Calculated properties

We ran r2SCAN+rVV10 on RbAlSe2 (space group Fddd, No. 70) (300 K) and found that its frequency at 50% cumulative lattice thermal conductivity for 100 nm grains is 107 cm^-1 and its frequency at 90% cumulative lattice thermal conductivity for 100 nm grains is 396 cm^-1.

When europous oxide (space group Fm-3m, No. 225) is calculated with revPBE+D3, the magnetic moment is 3.48 μB per atom. As measured, it has a saturation moment per atom of 3.4 μB (rock-salt).

We ran PBEsol on the (11-20) surface of PdAg5Sn2 (space group P3m1) (4.6 Å film) and found that its WF is 4.45 eV.

We ran r2SCAN on Li3IrH4 (space group Cmcm, No. 63) and found that its effective electron mass in the a direction is 0.055 mₑ, its effective electron mass in the b direction is 0.83 mₑ and its me*[001] is 1.2 mₑ.

We ran HSE06 on LaSnC (space group P4/nmm, No. 129) and found that its N(E) within ~0.2 eV of EF is 0.481 states/eV per atom.

When a neutral In-on-Al antisite defect (site 2 of 5) in InAl7PAs7 (space group Cm, No. 8) (32-atom supercell, elemental reference states) is calculated with SCAN (remark: doubtful: it includes the strain energy of another functional's geometry), the formation energy is 0.72 eV.

We ran vdW-DF-cx+U on CaEuSn4 (space group P2/m, No. 10) (remark: doubtful: it includes the strain energy of another functional's geometry) and found that its excess enthalpy over a mechanical mixture of P-3m1 CaSn2 and P-3m1 EuSn2 is -2.997 meV atom⁻¹.

We ran r2SCAN+rVV10 on Fm-3m BaO(100) on Pbam Bi2Al4O9(010), fit 2 and found that its work of separation per unit area is 0.526 J m⁻², its minimum distance across the interface d_min is 2.29 Å and its interface dipole is -1.07 eV.